Task: estimate the optB86b-vdW result for orthorhombic Hf2ZnN (Cmcm, #63) (remark: doubtful: it includes the strain energy of another functional's geometry).
Answer: formation energy -1.12 eV atom⁻¹

Q: What does r2SCAN meta-GGA give for the 151Eu Mössbauer spectrum of EuGd2O4 (Fd-3m)?
A: The isomer shift (IS) at the Eu site relative to EuF3 is -9.8 mm/s, the quadrupole coupling eQV_zz at the Eu site is 0.04 mm/s, the principal component of the electric field gradient at the europium site is 0.036 ×10²¹ V/m² and the europium electric field gradient (EFG) asymmetry parameter is 0.61.

Q: What does r2SCAN+rVV10 give for orthorhombic Hg2AsCl (Pmma, #51)?
A: The in-plane conduction-band effective mass is 0.085 m0, the DOS effective mass md* of the conduction band is 0.14 m0, the NC (300 K) is 1.3e+18 per cm³, the E_CB2 − E_CB1 is 1.10 eV, the effective mass (holes) is 0.34 m0 and the in-plane effective mass of holes is 0.25 m0.

Q: What does r2SCAN meta-GGA give for rhombohedral Fe6Ga (R-3m, #166)?
A: The average partial charge on iron by Bader partitioning is 0.01 e and the average partial charge on gallium by Bader partitioning is -0.08 e.

Q: What does DFT-LDA give for trigonal CaCu2Te2 (P-3m1, #164)?
A: The cell volume per atom is 22.1 A^3/atom.

Task: estimate the r2SCAN meta-GGA result for HfTiRh2 (Cmcm).
Answer: reflectance dip wavelength 420 nm and reflectivity at the dip 42 %

Task: estimate the r2SCAN+rVV10 result for a film of ZrSi2 (001) [Cmcm] on Mg2Si (111) [Fm-3m].
Answer: shortest interfacial contact distance 2.55 angstrom and interface dipole (ID) 1.23 eV

Q: What does r2SCAN+rVV10 give for monoclinic La3CTe (P2_1/m, #11)?
A: The elastic constant C44 is 25.2 GPa, the elastic constant C55 is 14.0 GPa, the elastic constant C66 is 44.2 GPa, the elastic constant C15 is 1.5 GPa, the elastic constant C25 is -1.6 GPa and the elastic constant C35 is -2.2 GPa.

Task: estimate the r2SCAN meta-GGA result for La4CuO7 (C2/m).
Answer: modulus of elasticity in shear 55.1 GPa, elastic modulus 145 GPa, lateral contraction ratio ν 0.31, mass per unit volume 6.67 g/cm³, bulk modulus 123 GPa and Ranganathan–Ostoja-Starzewski anisotropy index 1.0

Task: estimate the the study of adsorption in HSE06+D4 (starting from r2SCAN's structures) result for the (102) surface of orthorhombic MgSiAsP (I2_12_12_1, #24).
Answer: ΔE_ads of O (HSE06-D4) -0.05 eV, ΔE_ads of S (HSE06-D4) -0.68 eV and E_ads(O) − E_ads(S) (HSE06+D4) 0.63 eV

Task: estimate the r2SCAN shifted to the HSE06 gap with spin–orbit coupling result for Rb2Ba2UO6 (C2/m).
Answer: refractive index along c* at a wavelength of 589 nm 1.74, a-axis refractive index at 589 nm 1.81 and index of refraction for b-polarized light (589 nm) 1.83

Task: estimate the PBEsol+SOC result for cubic Ti6Ir7Al16 (Fm-3m, #225).
Answer: near-Fermi-level density of states (DOS, window half-width ≈ 0.4 eV) 0.555 states/eV per atom

Q: What does HSE06 hybrid DFT give for Pb substituting for Hf in cotunnite HfO2 (Pnma) (1 in 8) (remark: doubtful: it includes the strain energy of another functional's geometry)?
A: The energy of substitution is 9.20 eV.

Task: estimate the r2SCAN meta-GGA result for AuAlCr4S8 (F-43m).
Answer: size of the Cr NMR quadrupolar coupling CQ 2.01 MHz and frequency of the uppermost Cr NQR line 1.03 MHz

Q: What does evGW0@r2SCAN give for Rb2La2SSe3 (P3m1)?
A: The theoretical lowest direct bandgap is 4.129 eV.

Task: estimate the r2SCAN meta-GGA result for cubic ZrRuIrAl (F-43m, #216).
Answer: Zr 4d electron count per atom (filled states) 2.9, Zr 4d-band center vs. VBM (occupied states) -3.48 eV, Ru 4d electron count per atom (filled states) 7.5, Ru 4d-band center vs. VBM (occupied states) -2.59 eV, Ir 5d electron count per atom (filled states) 8.0 and Ir 5d-band center vs. VBM (occupied states) -3.54 eV

Q: What does r2SCAN with HSE06 band edges give for a W atom occupying a Ta lattice site in hexagonal Sr3Ta6Si4O26 (P-62m, #189) (remark: further charges may be stable)?
A: The unpaired-electron count n_unp at a net charge of +1 is 0.00 and the unpaired-electron count n_unp at a net charge of 0 is 1.

Task: estimate the r2SCANh result for orthorhombic Na2ZnSn2S6 (Fdd2, #43).
Answer: formation energy -0.87 eV atom⁻¹

Task: estimate the r2SCAN+rVV10 result for SnBi2 (C2/m).
Answer: absorption cross section per unit volume of a small sphere in water from 400 to 700 nm 2.5 μm²/μm³ and absorption cross section per unit volume of a small sphere in water from 700 to 1350 nm 0.50 μm²/μm³

Task: estimate the PBEsol, with HSE06's band energies result for tetragonal Li2WS4 (P-42m, #111).
Answer: acoustic phonon contribution to electron resistivity (to the nearest 5%) 15 %, electron momentum relaxation time 26 fs, electron mobility μe along the most favorable axis, from full electron–phonon matrix elements 40 cm²/Vs, abs(S) at ne = 10¹⁸ cm⁻³ (same model) 470 μV K⁻¹, electron density-of-states effective mass (HSE06) 1.29 m0 and in-plane electron mobility (ab plane) 33 cm²/Vs

Task: estimate the r2SCAN+rVV10 result for monoclinic Tl3YU2Se6 (C2/m, #12).
Answer: Tl 6s electron count per atom (filled states) 1.9, Tl 6s-band center vs. VBM (occupied states) -5.63 eV, Tl 6p electron count per atom (filled states) 0.9, Y 4d electron count per atom (filled states) 1.8, U 6d electron count per atom (filled states) 2.0 and U 5f electron count per atom (filled states) 3.1

Q: What does r2SCAN meta-GGA give for cubic Pt3Ga7 (Im-3m, #229)?
A: The Pt 5d electron count per atom (filled states) is 8.9, the Pt 5d-band center vs. EF (occupied states) is -4.15 eV, the Ga 4s electron count per atom (filled states) is 1.2, the Ga 4s-band center vs. EF (occupied states) is -6.21 eV, the Ga 4p electron count per atom (filled states) is 1.9 and the Ga 4p-band center vs. EF (occupied states) is -3.97 eV.

Task: estimate the r2SCAN meta-GGA result for orthorhombic Mg3WN4 (Pmn2_1, #31).
Answer: refractive index for light polarized along the a axis 2.137, refractive index for light polarized along the b axis 2.098 and refractive index nc (E ∥ c) 2.175

Task: estimate the r2SCAN+U result for orthorhombic In2MoSbO8 (Cmmm, #65).
Answer: K0 197 GPa

Task: estimate the r2SCAN meta-GGA result for orthorhombic Rb2KWO3F3 (Fmm2, #42).
Answer: O 2p electron count per atom (filled states) 4.9, O 2p-band center vs. VBM (occupied states) -1.57 eV, F 2p electron count per atom (filled states) 5.7 and F 2p-band center vs. VBM (occupied states) -3.81 eV

Task: estimate the r2SCAN meta-GGA result for Ce6PuCoTl2 (Fm-3m).
Answer: plasma energy ħω_p 2.50 eV, r.m.s. Fermi speed 2.33 ×10⁵ m/s and figure of merit ρ0λ 19.6 ×10⁻¹⁶ Ω m²

Task: estimate the r2SCAN meta-GGA result for tetragonal MgSr2Al7 (P-4m2, #115).
Answer: mass per unit volume 2.825 g/cm³, mean nearest-neighbour distance 2.815 angstrom, lattice constant a 4.458 angstrom, lattice constant c 11.49 angstrom and mean bond length between the Sr site and its 16 nearest neighbours 3.524 angstrom

Q: What does r2SCAN+rVV10 give for rhombohedral sodium hexachlorotitanate (R-3, #148)?
A: The formation energy is -2.00 eV atom⁻¹.

Task: estimate the PBEsol+DMFT result for AlB2-type chromium diboride (P6/mmm, #191) (under biaxial strain of +3% in the (0001) plane, other dimensions fixed).
Answer: largest local d moment surviving at long times in the paramagnet 0.948 μB, max. d-shell μ_inst 2.098 μB and quasiparticle mass enhancement 1/Z 2.100

Task: estimate the r2SCAN meta-GGA result for anti-B-sesquioxide-type Mg3N2 (C2/m).
Answer: elastic constant C11 192 GPa, elastic constant C12 81.0 GPa, elastic constant C13 57.0 GPa, elastic constant C22 256 GPa, elastic constant C23 39.9 GPa and elastic constant C33 298 GPa

Q: What does r2SCAN meta-GGA give for trigonal YMgIr2Ga2 (P-3m1, #164)?
A: The average partial charge on yttrium by Bader partitioning is 1.80 e, the average partial charge on magnesium by Bader partitioning is 1.61 e, the average partial charge on iridium by Bader partitioning is -1.83 e and the average partial charge on gallium by Bader partitioning is 0.12 e.

Q: What does r2SCAN meta-GGA give for monoclinic aluminium sulfide (Cc, #9) (at a temperature of 600 K)?
A: The 50% thermal conductivity accumulation frequency at 100 nm grain size is 71 cm^-1 and the 90% thermal conductivity accumulation frequency at 100 nm grain size is 189 cm^-1.